Computed values

Within r2SCAN meta-GGA, MgHf2N (space group C2/m) is found to have a unit cell volume (8 atoms) of 136.4 Å³.
Pt2Ga (space group P63/mmc) was studied in r2SCAN meta-GGA, where its volume of the unit cell equals 90.05 Å³, its number of atoms in the cell equals 6 and its volume per atom equals 15.01 Å³.
Within r2SCAN meta-GGA, Ti3VMo4Pd4 (space group I4mm) is found to have a volume of the unit cell (Z = 2) of 366.0 Å³.
Mn3InGaAl (space group Pm) was studied in MACE-MPA-0 (machine-learned potential) (remark: doubtful: it relaxed to a cell whose proportions differ from the given one's by over 8%), where its unit cell volume equals 88.86 Å³ and its number of atoms in the cell equals 6.
Within DFT (PBEsol), L12 Pt3Pb (space group Pm-3m) is found to have a volume of the conventional unit cell of 67.30 Å³ and a number of atoms in the cell of 4.
Within vdW-DF3-opt2, tetragonal BiOBr is found to have a unit cell volume of 126.2 Å³ and a number of atoms in the cell of 6.
NbSi2O6 (space group P-31m) was studied in MACE-MPA-0 (machine-learned potential), where its cell volume V (9 atoms) equals 86.29 Å³.
Ir3Au (space group P4/mmm) was studied in r2SCAN meta-GGA, where its unit cell volume equals 60.28 Å³ and its number of formula units Z equals 1.
Within r2SCAN+rVV10, CaPt2In7 (space group I4/mmm) is found to have a unit cell volume (Z = 2) of 455.6 Å³.
Within r2SCAN meta-GGA, zincblende AlP (space group F-43m) is found to have a conventional cell volume of 163.9 Å³, a number of atoms in the cell of 8 and a volume per atom of 20.49 Å³.
Within DFT (PBEsol), La2Lu2PSbBi2 (space group P2/m) is found to have a cell volume of 235.3 Å³ and a number of atoms in the cell of 8.
TaTiSi (space group P3m1) was studied in DFT (PBEsol), where its cell volume (Z = 1) equals 48.60 Å³.